Simulation summary

At the r2SCAN level, HSiSr (Cmcm) shows a unit cell volume (12 atoms) of 240.5 Å³ and a volume per atom of 20.04 Å³.

At the HSEsol level, Mg2CdZn2Se5 (Imm2) shows a unit cell volume (20 atoms) of 496.0 Å³ and a volume per atom of 24.80 Å³.

At the PBEsol level, Ag₂AlCu (C2/m) shows a unit cell volume of 118.9 Å³ and a number of atoms in the cell of 8.

At the r2SCAN level, AlNbO₇Sc₂ (Cm) shows a unit cell volume (Z = 2) of 286.9 Å³.

According to rVV10, C₈H₂₈F₆N₂O₄V₂ (P1̄) has a unit cell volume (50 atoms) of 432.8 Å³.

At the PBEsol level, BaO₃P (Fm3̄m) shows a unit cell volume (40 atoms) of 474.5 Å³.

At the r2SCAN level, Na2AsF5 (P-1) shows a unit cell volume of 236.6 Å³ and a number of formula units Z of 2.

According to LDA, Li₅O₅Sb (C2/m) has a unit cell volume of 212.2 Å³ and a number of formula units Z of 2.

According to PBE, Au₅Pt (C2/m) has a unit cell volume of 210.0 Å³, a number of formula units Z of 2 and a volume per atom of 17.50 Å³.

At the rVV10 level, C14H4Te12 (P21) shows a unit cell volume of 1292 Å³ and a number of formula units Z of 2.

According to HSE06, RbVO3 (Pbcm) has a unit cell volume (20 atoms) of 358.2 Å³.

According to MACE-MPA-0 (machine-learned potential), C₂Fe₆HgZn (Fm3̄m) has a unit cell volume of 452.2 Å³, a number of atoms in the cell of 40 and a volume per atom of 11.30 Å³.